Calculations on amorphous SiC (atomic ratio Si:C = 36:64, 2.861 g/cm3) with r2SCAN+rVV10 (remark: a learned potential made the glass) yield a pressure of 0.6 GPa.
With r2SCAN, harmonic, we obtain for ZrMoGe (I4/mmm) a lowest optical phonon at Γ (negative if imaginary) by r2SCAN of 119 cm⁻¹, a highest phonon at Γ without the LO shift by r2SCAN of 263 cm⁻¹, a lowest phonon among the waves that double the cell (negative if imaginary) by r2SCAN of -56 cm⁻¹, a most imaginary phonon (negative, or 0 if there is none) by r2SCAN of -56 cm⁻¹ and a top of the phonon spectrum by r2SCAN of 283 cm⁻¹.
With r2SCAN, we obtain for In$_2$SnS$_5$ (P1) an energy of formation of -0.53 eV per atom.
Calculations on Zn$_4$BeS$_5$ (I$\bar{4}$m2) with HSE06 yield a lattice thermal conductivity along a at 300 K by the Boltzmann equation in HSE06 of 21.10 W/(m K), a lattice thermal conductivity along b at 300 K by the Boltzmann equation in HSE06 of 21.10 W/(m K), a lattice thermal conductivity along c at 300 K by the Boltzmann equation in HSE06 of 15.47 W/(m K), a free path beyond which half of the heat is carried at 300 K by the Boltzmann equation in HSE06 of 252.9 nm, a mean lattice thermal conductivity with one isotope of each element at 300 K by the Boltzmann equation in HSE06 of 20.27 W/(m K) and a share of the heat-carrying phonons' scattering that is by four-phonon collisions in HSE06 at 300 K of 12 %.